First-principles data

Within RPBE, BCo4Y (10-10) (P6/mmm) (remark: on the YCo side of (10−10), next to Co and Y) is found to have a dissociation barrier of adsorbed N2 (RPBE) of 1.09 eV, a RPBE energy of the N2 dissociation transition state relative to the gas-phase molecule and clean surface of -0.18 eV and a DFT-RPBE energy of side-by-side N2 dissociation products of -1.63 eV.